Simulation summary

| crystal | symmetry | system | method | result |
|---|---|---|---|---|
| rhombohedral SrRuO3 | R-3c, No. 167 | (0001) surface plane, outermost layer half a plane of Ru, subsurface SrO3 | r²SCAN | moment within spheres of topmost atoms (Ru) 0.50 μB |
| monoclinic Rb2Te5 | C2/m, No. 12 | - | r²SCAN+rVV10 | mean Bader charge (Rb) 0.79 e; mean Bader charge (Te) -0.32 e |
| monoclinic C7H14O6P2 | C2/c, No. 15 | - | r²SCAN+rVV10 | calculated least direct gap 6.22 eV |
| orthorhombic V2Ni2PtPd | Pmm2, No. 25 | - | SevenNet-0 (machine-learned potential) | shear modulus (Hill average) 44.22 GPa; Young's modulus (Hill average) 122.6 GPa; highest zone-centre vibration of the computed cell 233.6 cm⁻¹; energy of mixing from V2Pt3Pd and V2Ni3Pd in the Pmm2 structure -23.12 meV/atom; Poisson's ratio (Hill average) 0.386; longitudinal speed of sound in a polycrystal 4.615 km/s |
| orthorhombic Sr3Au9Sn2 | Immm, No. 71 | - | r²SCAN | field gradient Vzz (Sn) -9.58 ×10²¹ V/m²; field gradient's asymmetry (Sn) 0.63 |
| monoclinic Li3Te2 | C2/m, No. 12 | - | r²SCAN | density 3.62 g/cm³; energy above competing phases 67 meV/atom; cohesive energy 2.86 eV/atom |
| monoclinic ordered Cs0.4K0.2Li0.4I | C2/m, No. 12 | - | HSE06 | calculated band gap 4.8 eV |
| tetragonal NbV4Fe5 | P4/mmm, No. 123 | - | r²SCAN | magnetisation 0.43 T; spin polarisation at Fermi level 20 % |
| orthorhombic TlCuHfS3 | Cmcm, No. 63 | - | HSE06 | calculated least direct gap 1.76 eV |
| monoclinic Li5NbO5 | C2/m, No. 12 | (110) surface plane, outermost layer half a plane of O, subsurface 2 Li | r²SCAN | calculated gap at face 3.43 eV |
| monolayer MoSi2N4 on TaN(110) | - | - | r²SCAN+rVV10 | unrelaxed work of separation 1.083 J/m²; spacing 2.48 Å; work function of the contact 4.217 eV; change of vacuum level on adding the sheet -0.766 eV |
| Rh5GaAl4 | P4/mmm | - | r²SCAN | electrons per atom (filled shells, Al 3p) 2.0; band centre from the Fermi level (filled shells, Al 3p) -4.90 eV |
| CaMg14NiO16 | Pmmm | - | HSE06 | sizes of the largest moments within atomic spheres (Ni) 1.68 μB |
| tetragonal Li2Mg2PdAuGa2 | P-4m2, No. 115 | - | r²SCAN | interband ε2 (0.5 eV) 57; interband ε2 (0.75 eV) 20; interband ε2 (1 eV) 9.7; interband ε2 (1.25 eV) 5.7; interband ε2 (1.5 eV) 3.4; interband ε2 (2 eV) 1.7 |
| CaNi5Ge3 | P4/mbm | - | r²SCAN | shear modulus 56.6 GPa; Young's modulus 148 GPa; Poisson ratio 0.30; density 7.28 g/cm³; hydrostatic bulk modulus 125 GPa |
| monoclinic AgAuSe | P2_1, No. 4 | at a temperature of 300 K | r²SCAN+rVV10 | frequency below which heat is carried (50%) 25 cm-1; frequency below which heat is carried (90%) 141 cm-1 |
| rhombohedral Na3AmBr6 | R3, No. 146 | - | r²SCAN+rVV10 | electrons per atom (filled shells, Am 6d) 1.9; electrons per atom (filled shells, Am 5f) 6.3; band centre from the valence band top (filled shells, Am 5f) -0.71 eV; electrons per atom (filled shells, Br 4p) 5.5; band centre from the valence band top (filled shells, Br 4p) -1.92 eV |
| trigonal Si3GeSn2 | P3m1, No. 156 | - | r²SCAN | lattice constant a 4.100 Å; lattice constant c 20.63 Å; density 4.361 g/cm³; mean distance to the nearest neighbour 2.466 Å; shortest distance from Sn to its first shell of neighbours 2.547 Å; longest distance from Sn to its first shell of neighbours 2.830 Å |
| MgZnGe2As4 | Pc | - | HSE06, with r²SCAN's spin-orbit correction | calculated band gap in the photodiode 1.21 eV |
| 3R-MoSe2 | - | Nb at the Mo position (Nb_{Mo}) | DD-RSH-CAM | transition level above valence band (0/-1) 0.08 eV; transition level below conduction band (0/-1) 1.29 eV |
| monoclinic SrSnV2O8 | C2/c, No. 15 | at a temperature of 600 K | r²SCAN | frequency below which heat is carried (50%) 57 cm-1; frequency below which heat is carried (90%) 735 cm-1 |
| rhombohedral Ba9MnSn9Ge8 | R3m, No. 160 | - | HSE06 | calculated band gap 0.1 eV |
| tetragonal TiTaGe | I4/mmm, No. 139 | Zr at the Ta position (Zr_{Ta}), sublattice concentration 1/10 | HSE06 | density of states within about 0.4 eV of the Fermi level 0.463 states/eV per atom |
| cubic LiCa4B3N6 | Im-3m, No. 229 | - | r²SCAN | field gradient's asymmetry (B) 0.00; quadrupole coupling size (B) 3.52 MHz; highest NQR line (B) 1.76 MHz; field gradient Vzz (N) -1.36 ×10²¹ V/m²; field gradient's asymmetry (N) 0.00; quadrupole coupling size (N) 0.672 MHz |